Calculated properties

Bi₂OSr₃ in Cmcm, orthorhombic by Boltzmann transport at a constant relaxation time (r2SCAN's bands fitted to HSE06's, with spin-orbit coupling) -> thermopower of the undoped material at 300 K 2 μV/K, electron conductivity effective mass m*c (n = 10²⁰ cm⁻³, T = 300 K) 0.79 m0, constant-relaxation-time thermoelectric power for 10²⁰ electrons/cm³ at 300 K 3 μV/K, hole m*_cond at p = 10²⁰ cm⁻³ and 300 K 0.81 m0, Seebeck coefficient at 300 K and a hole concentration of 10²⁰ cm⁻³ in the constant relaxation time approximation 2 μV/K, p-type Nv*K* at 300 K and a carrier density of 10²⁰ cm⁻³ 1.0